Computed values

MgBe3Te4 in I-42m / r2SCAN+rVV10 / cell volume (16 atoms): 400.5 Å³
GePtO4 in I41md / WC / cell volume: 246.8 Å³ / number of formula units Z: 4